compound, symmetry, theory, result
altaite (lead monotelluride), -, HSE06 with spin–orbit coupling, intrinsic Seebeck coefficient at 300 K with DOS scattering -132 μV K⁻¹; intrinsic Seebeck coefficient at 600 K with DOS scattering -134 μV K⁻¹; intrinsic Seebeck coefficient at 900 K with DOS scattering -114 μV K⁻¹
K3PdH5, P4/mbm, DFT-r2SCAN, K/μ 1.83; longitudinal wave speed c_L 3.65 km s⁻¹; transverse sound velocity 2.05 km s⁻¹; v_m 2.28 km s⁻¹; θ_Debye 263 K; κ_min 0.64 W m-1 K-1